Computed values

compound; space group; theory; result
CoEuCeH6; F-43m; DFT-r2SCAN; "4f-projected electron count per Eu site in the occupied bands 6.9; normalized first moment of the occupied Eu 4f projected density of states about the VBM -0.37 eV; 3d-projected electron count per Co site in the occupied bands 7.8; normalized first moment of the occupied Co 3d projected density of states about the VBM -2.73 eV; 1s-projected electron count per H site in the occupied bands 1.2; normalized first moment of the occupied H 1s projected density of states about the VBM -5.36 eV"
In4PtY5; P4/mmm; DFT-r2SCAN; "5p-projected electron count per In site in the occupied bands 2.3; normalized first moment of the occupied In 5p projected density of states about E_F -2.21 eV"
Y3Rh2Au; P4/mmm; DFT-r2SCAN; "4d-projected electron count per Y site in the occupied bands 2.0; normalized first moment of the occupied Y 4d projected density of states about E_F -2.52 eV; 4d-projected electron count per Rh site in the occupied bands 8.4; normalized first moment of the occupied Rh 4d projected density of states about E_F -2.49 eV; 5d-projected electron count per Au site in the occupied bands 9.6; normalized first moment of the occupied Au 5d projected density of states about E_F -5.06 eV"
UHg2Rb2Br6; C2/m; r²SCAN+rVV10; "4p-projected electron count per Rb site in the occupied bands 6.0; normalized first moment of the occupied Rb 4p projected density of states about the VBM -10.78 eV; 5d-projected electron count per Hg site in the occupied bands 10; normalized first moment of the occupied Hg 5d projected density of states about the VBM -4.88 eV; 6d-projected electron count per U site in the occupied bands 2.2; 5f-projected electron count per U site in the occupied bands 2.9"
Be13Zr; Fm-3c; DFT-r2SCAN; "4d-projected electron count per Zr site in the occupied bands 2.8; normalized first moment of the occupied Zr 4d projected density of states about E_F -2.24 eV"
Pd3Si; I-4; DFT-r2SCAN; "4d-projected electron count per Pd site in the occupied bands 9.3; normalized first moment of the occupied Pd 4d projected density of states about E_F -3.19 eV; 3p-projected electron count per Si site in the occupied bands 2.7; normalized first moment of the occupied Si 3p projected density of states about E_F -4.64 eV"
Cu3LaSi2; C2/m; DFT-r2SCAN; "5d-projected electron count per La site in the occupied bands 2.4; normalized first moment of the occupied La 5d projected density of states about E_F -2.49 eV; 4f-projected electron count per La site in the occupied bands 0.2; normalized first moment of the occupied La 4f projected density of states about E_F -1.82 eV; 3d-projected electron count per Cu site in the occupied bands 9.7; normalized first moment of the occupied Cu 3d projected density of states about E_F -3.41 eV"
BaSrPt4Sn2; P-6m2; DFT-r2SCAN; "5p-projected electron count per Sn site in the occupied bands 3.0; normalized first moment of the occupied Sn 5p projected density of states about E_F -3.50 eV"
NbHfSrBaO6; F-43m; DFT-r2SCAN; "2p-projected electron count per O site in the occupied bands 5.0; normalized first moment of the occupied O 2p projected density of states about E_F -5.85 eV"
RuMnSb6; C2/m; r²SCAN+rVV10; "3d-projected electron count per Mn site in the occupied bands 5.6; normalized first moment of the occupied Mn 3d projected density of states about E_F -3.26 eV; 4d-projected electron count per Ru site in the occupied bands 7.6; normalized first moment of the occupied Ru 4d projected density of states about E_F -2.28 eV; 5s-projected electron count per Sb site in the occupied bands 1.7; normalized first moment of the occupied Sb 5s projected density of states about E_F -9.42 eV"
Tm2Pd2Pb; P4/mbm; DFT-r2SCAN; "5d-projected electron count per Tm site in the occupied bands 2.0; normalized first moment of the occupied Tm 5d projected density of states about E_F -2.65 eV; 4d-projected electron count per Pd site in the occupied bands 9.3; normalized first moment of the occupied Pd 4d projected density of states about E_F -3.51 eV; 6s-projected electron count per Pb site in the occupied bands 1.5; normalized first moment of the occupied Pb 6s projected density of states about E_F -8.98 eV"
GaSr4ON3; Pbca; DFT-r2SCAN; "4s-projected electron count per Ga site in the occupied bands 0.9; normalized first moment of the occupied Ga 4s projected density of states about the VBM -7.36 eV; 4p-projected electron count per Ga site in the occupied bands 1.3; normalized first moment of the occupied Ga 4p projected density of states about the VBM -2.60 eV; 2p-projected electron count per O site in the occupied bands 5.4; normalized first moment of the occupied O 2p projected density of states about the VBM -2.64 eV"